First-principles data

U5Ir3C in P63/mcm / r²SCAN / net magnetic moment: 11.20 μB/formula unit
Mn₃Mg₈O₁₁ in R3̄m / r²SCAN+U / net magnetic moment: 0.00 μB/formula unit
Rb2HgF4 in Amm2 / HSE / net magnetic moment: 0.00 μB/formula unit
TaHfVTe₆ in P3m1 / PBE+D3(BJ) (remark: another spin order may be lower) / net magnetic moment: 1.27 μB/formula unit
Y2MnIr3Ge4 in P-4m2 / r²SCAN / net magnetic moment: 0.00 μB/formula unit
Be₂FeH₆ in P3̄1m / r²SCAN / net magnetic moment: 0.00 μB/formula unit
Sc₂KTe₄ in P2/m / r²SCAN / net magnetic moment: 0.00 μB/formula unit
In₂Sc₅Cu₃S₁₀ in P3m1 / r²SCAN+rVV10 / net magnetic moment: 0.00 μB/formula unit
HgLiPS₄ in I4̄ / r²SCAN / net magnetic moment: 0.00 μB/formula unit
V₂Ba₃P₄O₁₈ in P1̄ / r²SCAN / net magnetic moment: 0.00 μB/formula unit
VHfO₄ in P4̄m2 / r²SCAN (remark: another spin order may be lower) / net magnetic moment: 1.00 μB/formula unit
Pd₆Pt₂Fe in C2/m / PBEsol+SOC (remark: another spin order may be lower) / net magnetic moment: 4.88 μB/formula unit
wurtzite boron monophosphide in P6₃mc / r²SCAN+rVV10 / net magnetic moment: 0.00 μB/formula unit
CuBaB₂O₅ in C2 / r²SCAN+U+rVV10 (remark: the magnetic order is undecided) / net magnetic moment: 1.00 μB/formula unit
Cs2Cu3V2Se8 in C2 / r²SCAN / net magnetic moment: 0.00 μB/formula unit
As16Te3 in R-3m / r²SCAN+rVV10 / net magnetic moment: 0.00 μB/formula unit
Ba3YbInS6 in R-3c / r²SCAN+rVV10 / net magnetic moment: 1.00 μB/formula unit
Pd₅FeH in Cm / r²SCAN / net magnetic moment: 4.60 μB/formula unit
CrMgRbF₆ in P312 / SCAN0 (remark: another spin order may be lower) / net magnetic moment: 3.00 μB/formula unit
Mn₁₃Y₁₀C₁₈ in I4̄3m / r²SCAN / net magnetic moment: 5.03 μB/formula unit
PbInBaH in P3m1 / HSE / net magnetic moment: 0.00 μB/formula unit
Sn(BF₄)₂ (tin(II) fluoroborate) in P4/nnc / HSE06+D3 / net magnetic moment: 0.00 μB/formula unit
ZrHfSrBaO₆ in F4̄3m / HSE / net magnetic moment: 0.00 μB/formula unit
RhTiAs in Pnma / r²SCAN / net magnetic moment: 0.00 μB/formula unit
FeLiNaCl₅ in C2/c / r²SCAN+U+rVV10 / net magnetic moment: 0.00 μB/formula unit
Y2MnOs3 in P63/mmc / r²SCAN / net magnetic moment: 0.00 μB/formula unit
Mn₅CrV₄ in P4/mmm / r²SCAN / net magnetic moment: 1.51 μB/formula unit
NdCdMg₂ in Fm3̄m / r²SCAN (remark: other calculations of this phase find no net moment) / net magnetic moment: 3.75 μB/formula unit
Be₂Li₂GeO₅ in Pna2₁ / r²SCANh / net magnetic moment: 0.00 μB/formula unit
FePtO₂ in R3̄m / r²SCAN (remark: other calculations of this phase find no net moment) / net magnetic moment: 4.77 μB/formula unit
RhCo₄ in I4/m / PBEsol+SOC / net magnetic moment: 7.60 μB/formula unit
BiHg₂Eu in Fm3̄m / r²SCAN+rVV10 / net magnetic moment: 7.07 μB/formula unit